DFT results

At the MACE-MPA-0 (machine-learned potential) level, spinel MgIn2O4 [Fd-3m] shows a volume of the conventional unit cell (56 atoms) of 737.4 Å³.